We ran DFT (r2SCAN) on the (0001) dolomite-type SrSn(BO$_{3}$)$_{2}$ surface (half a plane of Sr termination above BO$_{3}$) and found that its outer atoms move out from slab middle (Sr) is -0.56 Å.
When La12Rh6In (Im-3) is calculated with DFT (r2SCAN), the plasma frequency is 2.26 eV, the rms Fermi velocity is 2.50 ×10⁵ m/s and the resistivity times mean free path is 25.7 ×10⁻¹⁶ Ω m².
We ran GW (G0W0@PBE) on MgCd$_{2}$S$_{3}$ (P3m1) and found that its calculated smallest direct gap is 2.518 eV.
When Cu$_{3}$NbTe$_{3}$S (R3m) is calculated with r2SCAN+rVV10, the electron effective mass is 1.00 electron masses.
When YBiTe$_{3}$ (R3m) is calculated with r2SCAN+rVV10, the volume is 34.5 Å³ per atom.
We ran hybrid DFT (HSE06) on fluorine substituting for oxygen (F$_{O}$) in beta-V$_{2}$O$_{5}$ (2e Wyckoff site, (x, y, z) = (0.68, 0.25, 0.0)) (remark: further charges may be stable) and found that its transition level above valence band (+1/0) is 2.07 eV and its transition level below conduction band (+1/0) is 0.82 eV.
When Cu$_{3}$PSe$_{2}$S$_{2}$ (Pmn2$_{1}$) is calculated with DFT (r2SCAN), the static dielectric constant is 11.6.
We ran DFT (r2SCAN) on MgNiAu6 (P4/mmm) and found that its quadrupole coupling size (Ni) is 2.53 MHz and its highest NQR line (Ni) is 1.26 MHz.
We ran HSE06 + SOC on conduction electrons in Sr$_{6}$ZrO$_{8}$ (Fm-3m) and found that its highest power factor over relaxation time (300 K) is 11 ×10¹⁰ W/(m K² s), its highest power factor over relaxation time (600 K) is 36 ×10¹⁰ W/(m K² s) and its highest power factor over relaxation time (900 K) is 65 ×10¹⁰ W/(m K² s).
We ran DFT (r2SCAN) on In2LaNaCl6 (R3, No. 146) (remark: without LO-TO splitting) and found that its highest zone-center phonon is 257 cm⁻¹.
When RbEuSiS4 (orthorhombic) is measured, the density is 3.628 g/cm³ (X-ray density). We ran r2SCAN+rVV10 on RbEuSiS$_{4}$ (P2$_{1}$2$_{1}$2$_{1}$) and found that its shear modulus is 13.1 GPa, its Young's modulus is 33.2 GPa, its Poisson ratio is 0.27, its density is 3.58 g/cm³, its hydrostatic bulk modulus is 24.1 GPa and its universal anisotropy index is 0.70.
We ran r2SCAN+rVV10 on BiSbTeSe$_{2}$ (R3m) and found that its calculated excess of a free layer's least direct gap over its band gap is 0.28 eV, its depth of a free layer's highest filled level below the vacuum's is 5.61 eV, its step in the vacuum level across a free layer is 0.64 eV, its calculated excess of a free layer's band gap over the crystal's is 0.47 eV and its net moment of a free layer is 0 μB per nm².
We ran r2SCAN+DMFT on the frontier bands at 600 K, paramagnetic on Ca$_{2}$TaVO$_{6}$ (P2$_{1}$/c) (bands: r2scan, kelvin: 600) and found that its paramagnet's gap by DMFT on the frontier bands is 1.7 eV and its paramagnet's lasting local moment along one axis by DMFT on the frontier bands is 2 μB.
When Zr$_{2}$TiZnN (P4/mmm) is calculated with DFT (r2SCAN), the volume is 16.2 Å³ per atom.
We ran r2SCAN with HSE06 band edges on chlorine substituting for oxygen (Cl$_{O}$) in La$_{2}$(SeO$_{3}$)$_{3}$ (Pnma) (4c site at fractional coordinates (0.16, 0.25, 0.07), growth optimized for forming this defect) and found that its formation energy with Fermi level in mid gap is 0.82 eV.
When CaAl2O(BO3)2 (R-3c) is calculated with DFT (r2SCAN), the calculated band gap is 5.46 eV.
We ran DFT (r2SCAN) on Hf$_{6}$CoZn$_{2}$ (P-62m) and found that its states at Fermi level with spin-orbit coupling is 1.10 per eV per atom and its cohesive energy with spin-orbit coupling is 5.03 eV/atom.
We ran r2SCAN+rVV10 on the platinum (111)–wolframite-type indium tantalate (010) interface and found that its spacing is 2.08 Å.
When ReP2H8Br6 (Fm-3m) is calculated with r2SCAN+rVV10, the mean Bader charge (Re) is 1.50 e, the mean Bader charge (P) is 2.62 e, the mean Bader charge (H) is -0.46 e and the mean Bader charge (Br) is -0.51 e.
When C8H6Se2 (P21/c) (at 4 GPa) is calculated with DFT (LDA) (remark: doubtful), the electron effective mass is 1.27 electron masses.
When V$_{3}$Cr$_{2}$Al (P4/mmm) is calculated with DFT (r2SCAN), the plasma frequency is 2.63 eV, the rms Fermi velocity is 2.28 ×10⁵ m/s, the resistivity times mean free path is 17.8 ×10⁻¹⁶ Ω m², the lowest plasma frequency is 0.91 eV, the highest plasma frequency is 3.15 eV and the resistivity times mean free path along best axis is 12.3 ×10⁻¹⁶ Ω m².
When MnGeO (Imm2) (300 K) is calculated with DFT (r2SCAN) (remark: metallic, and in good metals electrons carry most of the heat; the lattice part leaves out scattering by electrons, so may be too high), the lattice thermal conductivity within one 100 nm grain (a) is 2.0 W/(m K), the lattice thermal conductivity within one 100 nm grain (b) is 3.9 W/(m K) and the lattice thermal conductivity within one 100 nm grain (c) is 0.78 W/(m K).
We ran DFT (r2SCAN) on Nb$_{3}$WMn$_{4}$ (Pmmm) and found that its field gradient Vzz (W) is -2.44 ×10²¹ V/m² and its field gradient's asymmetry (W) is 0.08.
We ran DFT (r2SCAN) on tetragonal BaBi$_{4}$Ti$_{4}$O$_{15}$ and found that its nearest neighbours (Ti–O) is 1.77 Å, its nearest neighbours (Bi–O) is 2.30 Å and its nearest neighbours (Ba–O) is 2.73 Å.